Computed values

r2SCAN run on Ag2 Cr2 Mn1 Se6 (C2/m, No. 12) finished: electron density of states mass = 5.4 m_e, effective density of conduction states at 300 K = 3.1e+20 per cm³, distance to the next conduction band of its spin = 0.14 eV, hole mass = 0.54 m_e, hole density of states mass = 0.60 m_e, effective density of valence states at 300 K = 1.2e+19 per cm³
r2SCAN run on elemental silver (Fm-3m, No. 225) finished: highest phonon frequency = 166 cm-1, mean phonon frequency = 106 cm-1, Debye temperature of the mean phonon frequency = 204 K, widest phonon gap = 0 cm-1, zero point energy = 19.8 meV/atom, isochoric specific heat at 298 K = 0.226 J/(g K); vs experiment: Debye temperature 225 K (fcc, bulk value)
PBEsol run on As1 Mn1 Ni14 (P4/mmm, No. 123), neutral manganese-on-nickel antisite defect (site 2 of 5), 32-atom cell, from the pure elements finished: formation energy = -0.3 eV
r2SCAN run on infinite-layer SrCuO2 (P4/mmm, No. 123), tin atom occupying a copper lattice site, 1 in 8 finished: density of states within about 0.4 eV of the Fermi level = 0.121 states/eV per atom
r2SCAN run on La0.9Y0.1NbO4 (C2/c, No. 15), statistically disordered mixed crystal finished: mixing energy = 3.5 meV/atom, interaction parameter = 0.235 eV per shared site, density = 5.82 g/cm³, volume above Vegard's law = 0.0 %
r²SCAN+rVV10 run on As1 Ga1 Mg1 Te1 (Pca21, No. 29) finished: density = 4.51 g/cm³, energy above competing phases = 80 meV/atom, cohesive energy = 3.26 eV/atom
r2SCAN run on Ag1 As3 Pt4 Sr2 (P-4m2, No. 115) finished: reflectance (450 nm) = 40 %, reflectance (550 nm) = 49 %, reflectance (633 nm) = 47 %, reflectance (650 nm) = 46 %
r2SCAN run on CrMnAl2 (P4mm) finished: mean spins with what they induce (Cr) = 2.11 μB, mean spins with what they induce (Mn) = 2.82 μB
PBEsol run on Cu3Au-type VPt3, (311) surface, 3.5 Å film finished: surface energy = 2.4 J/m2
r²SCAN with HSE06 band edges run on Bi2 O6 Se1 (Ccce, No. 68), nitrogen atom occupying an oxygen lattice site, site 16i at 0.16 0.18 0.41 (remark: further charges may be stable) finished: transition level above valence band (+3/-1) = 1.86 eV, transition level below conduction band (+3/-1) = 1.67 eV
r²SCAN+rVV10 run on C14H8Cl2N2O4 (P-1, No. 2) finished: mean Bader basin volume (C) = 8.9 Å³, mean Bader basin volume (H) = 4.9 Å³, mean Bader basin volume (O) = 16.5 Å³, mean Bader basin volume (N) = 13.9 Å³, mean Bader basin volume (Cl) = 28.8 Å³
r²SCAN+rVV10 run on Ga (010)/Al2O3 (11−20) (corundum type) interface (remark: this method failed a lab check: a work of adhesion's change between two substrates) finished: work of separation = 0.96 J/m², work of adhesion (at most twice the metal's surface energy) = 0.96 J/m², contact angle = 106 degrees; vs experiment: Ga on Al2O3: work of adhesion 0.345 J/m² (liquid metal, sessile drop)